[PBEsol] Sn2Pb3Si3 (space group P3m1): unit-cell volume = 221.3 Å³, number of atoms in the cell = 8, volume per atom = 27.66 Å³
[r2SCAN+rVV10] C4H6CdO2S4 (space group C2/c): volume of the conventional unit cell = 879.2 Å³, number of atoms in the cell = 68, volume per atom = 12.93 Å³
[rVV10] NbV2S6 (space group R-3): volume of the conventional unit cell (hexagonal axes, 27 atoms) = 501.4 Å³, volume per atom = 18.57 Å³
[r2SCAN+rVV10] SrPb2Br5Cl (space group Cm): volume of the unit cell = 601.4 Å³, number of formula units Z = 2
[r2SCAN+rVV10] LiAlP2S6 (space group P-31c): unit cell volume (20 atoms) = 391.8 Å³, volume per atom = 19.59 Å³
[r²SCAN] Sc4Bi4Te3Se (space group I4mm): cell volume V = 646.9 Å³, number of atoms in the cell = 24
[HSE06] Fe4Cu5 (space group I4/mmm) (remark: doubtful: it relaxed to a cell whose proportions differ from the given one's by over 8%): unit cell volume (18 atoms) = 225.8 Å³, volume per atom = 12.54 Å³
[MACE-MPA-0 (machine-learned potential)] RbBaSrO6Br (space group R3m): cell volume V (hexagonal axes) = 539.8 Å³, number of atoms in the cell = 30